Simulation summary

Ag3O7Si2Y(10-11) surface (space group P6_3/m) | r2SCAN (remark: perhaps lowered by a distortion) | surface energy per unit area 1.26 J m⁻²